DFT results

We ran r²SCAN+rVV10 on Ba₂Bi₂O₂S₃ (C2/m) and found that its distance to the next valence band is 0.98 eV.
We ran DFT-r2SCAN on CaBi2ZrS6 (P21/m) and found that its energy of formation is -1.16 eV per atom.